Crystal  Space group  Method  Phonon-limited TCR at 300 K (r2SCAN, including any SOC correction) [% per K]
C2HfNb2  Immm  Ziman's formula (on r2SCAN's electron-phonon coupling, with PBEsol's spin-orbit correction)  0.439
TiW3  Immm  Ziman's formula (on r2SCAN's electron-phonon coupling, with PBEsol's spin-orbit correction)  0.379